BaSrAs4 (Pm, no. 6) | r2SCAN+rVV10 | plasma frequency ωp: 0.64 eV | vF,rms: 2.85 ×10⁵ m/s | resistivity–mean free path product (ρλ): 380 ×10⁻¹⁶ Ω m² | minimum unscreened plasma frequency: 0.51 eV | largest principal plasma frequency: 0.79 eV | ρλ product along the best axis: 289 ×10⁻¹⁶ Ω m²
HfO2-SiO2 glass (46 mol% SiO2, balance HfO2) | r2SCAN+rVV10 (remark: a learned potential made the glass) | gravimetric density: 5.881 g/cm3 | Young's modulus of elasticity: 97.532 GPa | cation coordination number (mean): 5.110 | bond length averaged over all bonds: 1.927 angstrom | energy of formation ΔEf: -3.324 eV per atom